Computed values

With hybrid DFT (HSE06), we obtain for a Hf_Si center in amorphous Hf–Si–O (16.7 at.% Hf, 16.7 at.% Si and 66.7 at.% O) (site-to-site average) (remark: this method missed its lab check; a learned potential made the glass) a vertical transition level (+1 → 0) relative to the valence band maximum of 2.46 eV and a vertical defect level below Ec, charge state +1 to 0 of 3.45 eV.

Calculations on a H_i center in amorphous Al–N–O (42.9 at.% Al, 14.3 at.% N and 42.9 at.% O) (site-to-site average) with hybrid DFT (HSE06) (remark: this method missed its lab check in oxides; a learned potential made the glass; only 3 of 6 sites gave a value) yield a vertical transition level (0 → -1) relative to the valence band maximum of 4.30 eV and a vertical defect level below Ec, charge state 0 to -1 of 0.25 eV.

Calculations on a Sb_Al center in amorphous La–Al–O (20 at.% La, 20 at.% Al and 60 at.% O) (site-to-site average) with hybrid DFT (HSE06) (remark: this method missed its lab check; a learned potential made the glass) yield a vertical transition level (+2 → +1) relative to the valence band maximum of 4.63 eV, a vertical defect level below Ec, charge state +2 to +1 of 0.62 eV, a vertical transition level (+1 → +2) relative to the valence band maximum of 0.81 eV, a vertical defect level below Ec, charge state +1 to +2 of 4.46 eV, a vertical transition level (+1 → 0) relative to the valence band maximum of 3.73 eV and a vertical defect level below Ec, charge state +1 to 0 of 1.53 eV.

With hybrid DFT (HSE06), we obtain for an Ag_Si center in amorphous silicon-nitrogen (42.9 at.% Si and 57.1 at.% N) (site-to-site average) (remark: this method missed its lab check in oxides; a learned potential made the glass) a vertical transition level (-3 → -2) relative to the valence band maximum of 1.83 eV and a vertical defect level below Ec, charge state -3 to -2 of 2.44 eV.

Calculations on interstitial H in amorphous La2Si2O7 (mean over sites) with hybrid DFT (HSE06) (remark: this method missed its lab check; a learned potential made the glass; only 2 of 6 sites gave a value) yield a vertical transition level (0 → -1) relative to the valence band maximum of 5.82 eV and a vertical defect level below Ec, charge state 0 to -1 of 0.21 eV.

With hybrid DFT (HSE06), we obtain for a Cu_i center in amorphous Hf–Si–N–O (18.2 at.% Hf, 18.2 at.% Si, 18.2 at.% N and 45.5 at.% O) (site-to-site average) (remark: this method missed its lab check in oxides; a learned potential made the glass; only 1 of 6 sites gave a value) a vertical transition level (+3 → +2) relative to the valence band maximum of 1.13 eV and a vertical defect level below Ec, charge state +3 to +2 of 3.51 eV.